Computed values

[r2SCAN+rVV10] orthorhombic C₆H₃OP in Pnma, #62: dNN(C–H) = 1.08 Å, NN C–C separation = 1.21 Å, dNN(P–O) = 1.49 Å
[PBEsol] tetragonal Mg₂SnSiN₄ in I4̄2m, #121, at a pressure of 1.5 GPa: me* = 0.24 m_e